r²SCAN+D3(BJ) predicts that NaCl-type cadmium sulfide has a unit cell volume (8 atoms) of 159.2 Å³ and a volume per atom of 19.90 Å³. DFT-PBEsol gives monoclinic CSi7 in Cm, no. 8 a unit cell volume (16 atoms) of 282.7 Å³. PBE+D3 predicts that jeppeite (potassium hexatitanate) has a unit cell volume (Z = 2) of 534.7 Å³ and a volume per atom of 12.73 Å³. PBE+D3 gives calcite-type vanadium borate in R-3c, no. 167 a unit cell volume (hexagonal axes, 30 atoms) of 267.9 Å³ and a volume per atom of 8.930 Å³. DFT-r2SCAN gives orthorhombic OTeY in Cmce, no. 64 a unit cell volume (24 atoms) of 498.7 Å³. r²SCAN+rVV10 gives orthorhombic HfPbPd in Amm2, no. 38 a unit cell volume (Z = 4) of 260.5 Å³. r²SCAN+rVV10 predicts that rhombohedral lead selenide in R3c, no. 161 has a unit cell volume (hexagonal axes, Z = 18) of 1135 Å³ and a volume per atom of 31.52 Å³. DFT-r2SCAN gives tetragonal PdRe2Ti3 in P4/mmm, no. 123 a unit cell volume (Z = 1) of 91.26 Å³. DFT-PBEsol predicts that Ga4BNP4 in Cm has a unit cell volume of 325.5 Å³ and a number of formula units Z of 2. DFT-r2SCAN predicts that orthorhombic AsLa2O2PPdPt in Pmm2, no. 25 has a unit cell volume (Z = 1) of 146.7 Å³. DFT-PBEsol gives tetragonal CoMnMoSc in P4mm, no. 99 a unit cell volume of 55.35 Å³ and a number of atoms in the cell of 4. rigid-ion Morse (force field) gives MgO in P63mc a unit cell volume of 242.5 Å³ and a number of atoms in the cell of 20.